SrHfO3 (space group P4mm) / SevenNet-0 (machine-learned potential) / energy relative to the Pm-3m structure 0.00 meV/atom